Ba3Bi2S7 in No. 12; r2SCAN+rVV10 shifted to the HSE06 gap; calculated onset above band gap: 0.13 eV; onset of direct absorption at 10 per μm: 3.18 eV; direct absorption at 589 nm: 0.00 per μm; efficiency of an ideal solar cell 0.5 μm thick by direct absorption: 10.7 %
CsCuRhF6 in No. 74; r²SCAN; calculated least direct gap: 0.83 eV
TiV3O6 in R3; HSE; largest spin moment on one atom: 2.115 μB; energy of mixing from V2O3 and Ti2O3 in the R-3c structure: -27.18 meV/atom
CeAlGeO in No. 129; r²SCAN; magnetisation: 0.15 T; spin polarisation at Fermi level: 77 %
WSi2N4 on WTeSe; r2SCAN+rVV10; binding energy: 19.6 meV/Å²; spacing: 3.42 Å; interface dipole: -0.133 eV
bismuth scandate in No. 160; r²SCAN; strongest Raman line: 236 cm-1; strongest Raman line percent of area: 31; strongest Raman line efficiency: 500 ×10⁻⁹ per cm per sr; total Raman efficiency: 1600 ×10⁻⁹ per cm per sr; mean electronic permittivity: 4.79
Zn2GaAl in No. 12; r²SCAN; elastic constant (C44): 23.0 GPa; elastic constant (C55): 29.8 GPa; elastic constant (C66): 45.8 GPa; elastic constant (C15): -12.9 GPa; elastic constant (C25): -14.3 GPa; elastic constant (C35): 27.7 GPa
TbZn3 in No. 62, (100) surface, Zn-terminated, with Zn beneath; r²SCAN; work function: 4.0 eV
MgSn2O5 in No. 63, magnesium-on-tin antisite; r2SCAN with HSE06 band edges (remark: further charges may be stable); transition level above valence band (0/-1): 1.78 eV; transition level below conduction band (0/-1): 1.82 eV; transition level above valence band (-1/-2): 2.20 eV; transition level below conduction band (-1/-2): 1.40 eV
La2Cu2O5 in No. 84; r2SCAN+U; energy of formation: -2.4 eV/atom
W5RuIr6 in Immm, 99Ru Mössbauer spectrum; r²SCAN; isomer shift against Ru metal (Ru): -0.15 mm/s; quadrupole coupling (Ru): 0.11 mm/s; field gradient Vzz (Ru): 1.37 ×10²¹ V/m²; field gradient's asymmetry (Ru): 0.35
non-crystalline Zn0.42Ge0.25In0.17Al0.16O1.42; r2SCAN with HSE06's shift (remark: a learned potential made the glass); refractive index at 633 nm: 1.907
Ta3O7F in No. 65, hole carriers; r2SCAN + spin-orbit coupling; Seebeck coefficient at 900 K (doping 1e+18 per cm³): 804 μV/K; Seebeck coefficient at 900 K (doping 1e+19 per cm³): 606 μV/K; Seebeck coefficient at 900 K (doping 1e+20 per cm³): 408 μV/K; Seebeck coefficient at 900 K (doping 1e+21 per cm³): 213 μV/K
MgAgAs-type ScAuSn, native gold interstitial; r2SCAN with HSE06 band edges; unpaired electrons (charge 0): 1; unpaired electrons (charge -1): 0.00
Mg2CdZnSe4 in No. 121, cadmium monovacancy, in the growth that favours it most; r2SCAN+rVV10 with HSE06 band edges; formation energy with Fermi level in mid gap: 1.75 eV
Ni6Mn5Fe in No. 12; GGA-PBEsol (remark: doubtful); density: 8.824 g/cm³; mean distance to the nearest neighbour: 2.454 Å; lattice constant a: 8.585 Å; lattice constant b: 4.957 Å; lattice constant c: 7.359 Å; β of the conventional cell: 124.9 °